Calculated properties

compound	symmetry	theory	result
Mg8Ag	I4/mmm	DFT (r2SCAN)	cell volume V 384.5 Å³; number of atoms in the cell 18; volume per atom 21.36 Å³
MgLaIrGe2	#119	r2SCAN+SOC	unit cell volume 196.6 Å³; number of formula units Z 2